Simulation summary

Within r2SCAN meta-GGA, YCuSnS3 (yttrium copper tin sulfide) (space group Ama2, #40) is found to have an electron Fröhlich coupling constant of 1.61, an e⁻ polaron binding energy of 52 meV, a polaron mass for electrons of 1.3 m0, a Fröhlich polaron coupling constant for holes of 1.54, a polaron binding energy for holes of 49 meV and a hole polaron effective mass of 1.2 m0.

In3BP4 (space group R3m) was studied in r2SCAN meta-GGA, where its lowest optical phonon frequency at Γ (imaginary shown as negative) equals 44.91 cm⁻¹.

Within r2SCAN with HSE06 band edges, the Ca_i defect in Ca4(CN2)N2 (space group Pnma, #62) (remark: further charges may be stable) is found to have an E_ZPL (hole capture, initial charge 0) of 1.49 eV, a dFC (hole capture, initial charge state 0) of 0.76 eV, an average phonon energy ⟨ħω⟩ for hole trapping at a defect of charge 0 of 82 meV, a lower limit of the Huang-Rhys parameter for hole capture at q = 0 of 9.3, a classical energy barrier for hole capture by multiphonon emission at charge 0 of 0.17 eV and an Eem (radiative h⁺ capture, initial charge 0) of 0.73 eV.

Rb3Ho2YSe6 (rubidium holmium yttrium selenide) (space group C2/m, #12) was studied in r2SCAN+rVV10 shifted to the HSE06 gap, where its refractive index n (λ → ∞) equals 2.26, its optical permittivity ε_opt equals 5.10, its n at 589 nm equals 2.39, its Δn(λ → ∞) equals 0.100, its birefringence at 589 nm equals 0.137 and its V-number equals 12.

F on O's site in Al2O3 (space group Pna21) (site 4a at 0.02 0.82 0.13, in the growth that favours it most) was studied in r2SCAN with HSE06 band edges (remark: further charges may be stable), where its E_form (EF at midgap) equals -0.08 eV.

La2Ir3PtSb4 (lanthanum iridium platinum antimonide) (space group P-4m2, #115) was studied in r2SCAN meta-GGA, where its La 5d partial density of states at the Fermi level per eV per La atom equals 0.72, its La 4f partial density of states at the Fermi level per eV per La atom equals 0.13, its Ir 5d partial density of states at the Fermi level per eV per Ir atom equals 0.59, its Pt 5d partial density of states at the Fermi level per eV per Pt atom equals 0.41, its Sb 5s partial density of states at the Fermi level per eV per Sb atom equals 0.051 and its Sb 5p partial density of states at the Fermi level per eV per Sb atom equals 0.31.

Cs2Au3Bi5 (space group Ibam) was studied in r2SCAN+rVV10, where its crystallographic density Dx equals 9.99 g/cc, its energy relative to competing phases equals 32 meV per atom, its cohesive energy equals 2.77 eV atom⁻¹ and its Fermi-level density of states equals 0.41 per eV per atom.

Within r2SCAN meta-GGA, Ca3CuGe3 (calcium copper germanide) (space group C2/m, #12) is found to have a real part of the relative permittivity at 633 nm of 13 and an ε2 at 633 nm of 13.